Simulation summary

Q: What does HSE06@PBE give for CsCl-type caesium bromide?
A: The calculated band gap is 5.74 eV.
Experimentally, it has a band gap of 7.3 eV.

Q: What does r2SCAN meta-GGA give for Ce2Pt [Pnma]?
A: The volume per atom is 27.0 Å³/atom.

Q: What does DFT-LDA give for Cd3HgS4 [P-43m]?
A: The ΔE_mix vs. F4̄3m HgS and F4̄3m CdS is 2.336 meV/atom.

Task: estimate the GGA-PBE result for MgCdAg₂ [P4/mmm] (remark: doubtful: the cell and its end members may not have kept one structure).
Answer: ΔE_mix vs. Pm3̄m MgAg and Pm3̄m CdAg -7.902 meV/atom

Task: estimate the r2SCAN+U+rVV10 result for Rb₃Fe₂Br₂Cl₇ [C2/m].
Answer: magnetic moment per atom 0.00 Bohr magnetons per atom

Q: What does HSE06 hybrid DFT give for TlYSe₂ [R3̄m]?
A: The calculated smallest valence-to-conduction band separation at the same k-point is 2.56 eV, the calculated density is 6.38 g cm⁻³ and the formation energy with respect to competing phases is 10 meV/atom.
Experimentally, TlYSe2 (monoclinic) has a density of 6.34 g/cm³ (X-ray).

Task: estimate the PW91 result for A15 V₃Co (remark: doubtful).
Answer: density of electronic states g(E) within roughly 0.2 eV on either side of the Fermi level 0.804 states/eV per atom

Task: estimate the GGA-PBEsol result for Cd₂SeS [Cm].
Answer: B0 56 GPa

Task: estimate the EAM (force field) result for WMo [P4/nmm].
Answer: volume per atom 15.8 Å³/atom

Task: estimate the r2SCAN with the coupling to phonons result for Hf3Rh3Ge2Si [P-62m].
Answer: r2SCAN Sommerfeld coefficient 22.46 mJ/(mol K²)

Q: What does GGA-PBE give for wurtzite ZnO [P63mc] (+2% biaxial strain in the (0001) plane)?
A: The hole eff. mass (directional harmonic avg.) is 0.387 m_0, the E_strain is 6.413 meV/atom and the average in-plane normal stress (+ tensile, − compressive) is 4.035 GPa.
When unstrained ZnO (wurtzite, P63mc) is measured, the hole mass is 0.59 m_e (single value).

Task: estimate the r2SCAN meta-GGA result for Ti₉N [P3̄1m].
Answer: calculated density 4.64 g cm⁻³, atomisation energy per atom 5.10 eV/atom and DOS at EF 0.81 per eV per atom

Task: estimate the MACE-MPA-0 (machine-learned potential) result for VMo₃N₄ [P6₃/mmc].
Answer: heat of formation -0.52 eV/atom

Task: estimate the SCAN result for NbRh3 [Pm-3m].
Answer: heat of formation -0.57 eV/atom

Task: estimate the r2SCAN meta-GGA result for La₂Cu₆Al₁₁ [R3̄m].
Answer: calculated density 5.12 g cm⁻³, atomisation energy per atom 4.06 eV/atom and DOS at EF 0.34 per eV per atom

Q: What does HSE06 hybrid DFT give for TlAlGeO₄ [P31c]?
A: The calculated band gap is 5.30 eV.

Q: What does r2SCAN meta-GGA give for CsSn₂O₃F₃ [F4̄3m]?
A: The calculated density is 5.22 g cm⁻³, the formation energy with respect to competing phases is 137 meV/atom and the atomisation energy per atom is 4.35 eV/atom.

Q: What does r2SCAN meta-GGA give for AgMo [P4/nmm]?
A: The heat of formation is 0.45 eV/atom.

Task: estimate the PBE, for the best-conducting or the mean polarisation result for Zr₃BeC₃ [R3m] (wavelength: 633, thickness: 10).
Answer: energy of the first plasmon for the polarisation of highest conductivity or averaged over polarisations 19.49 eV

Q: What does PBEsol with the coupling to phonons give for SrNbO₃ [Pnma]?
A: The γ is 3.58 mJ/(mol K²).

Q: What does HSE06 hybrid DFT give for Li₂Mg₃CuAs₃ [P3m1]?
A: The calculated smallest valence-to-conduction band separation at the same k-point is 1.58 eV.

Q: What does GGA-PBEsol give for SnSiO₄ [I4̄]?
A: The min. optical phonon freq. at Γ (imag. as negative) is 119.9 cm⁻¹.

Task: estimate the GGA-PBE result for gold.
Answer: c44 26.43 GPa, ν_VRH 0.437, polycrystalline longitudinal sound velocity 3.008 km s⁻¹, aggregate shear-wave velocity VS 1.007 km s⁻¹ and elastic-constant Debye temperature TD 130.3 K
As measured, it has a C44 of 42 GPa (fcc), a Poisson's ratio of 0.42 (fcc, as drawn), a longitudinal speed of sound of 3240 m/s (293 K, hard drawn), a transverse speed of sound of 1200 m/s (293 K, hard-drawn) and a Debye temperature of 170 K (fcc, 298 K).

Task: estimate the r2SCAN meta-GGA result for AgWO₃(OH)·H₂O [P2₁].
Answer: ε∞ (r2SCAN) 4.38

Q: What does GGA-PBEsol give for SrNi₃ [R3̄m]?
A: The calculated density is 6.23 g cm⁻³ and the DOS at EF is 1.04 per eV per atom.

Q: What does DD-r2SCANH with spin-orbit coupling give for CsTlO₂ [P6₃/mmc]?
A: The lowest direct band-to-band transition energy minus band gap in DD-r2SCANH is 0.09 eV.

Q: What does GGA-PBE give for Ga5P3As2 [R3m] (-0.75% biaxial strain in the (0001) plane)?
A: The length of lattice vector a is 3.931 Å, the unit-cell parameter c is 48.66 Å, the calculated density is 4.525 g cm⁻³, the mean distance to the closest neighbouring atom is 2.402 Å, the minimum distance from Ga to its nearest neighbors is 2.382 Å and the first-shell Ga bond distance (max.) is 2.482 Å.

Task: estimate the r2SCAN+U result for KCaMoF5 [Pmmm].
Answer: calculated density 2.78 g cm⁻³ and formation energy with respect to competing phases 193 meV/atom

Q: What does GGA-PBE give for LiNi₂P₂ [I4/mmm]?
A: The magnetic moment per atom is 0.00 Bohr magnetons per atom.

Q: What does HSE06 with spin-orbit coupling give for MgSb₂Po₂I₄ [P3m1]?
A: The HSE06 single-axis weight of the spin polarisation at the bottom of the conduction band is 50 %, the spin splitting at the bottom of the conduction band with the HSE06 hybrid functional is 248 meV, the HSE06+SOC band gap is 0.16 eV, the fraction of the valence-band-edge spin texture along a single axis (HSE06) is 50 %, the HSE06 spin splitting at the valence band maximum is 402 meV and the Rashba spin-orbit coupling parameter at the bottom of the conduction band in HSE06 is 2.33 eV Å.

Task: estimate the r2SCAN meta-GGA result for Li₃Ni₂Si₂ [R3̄m].
Answer: heat of formation -0.43 eV/atom

Task: estimate the GGA-PBE result for HfSiC₂ [R3m].
Answer: calculated band gap 1.26 eV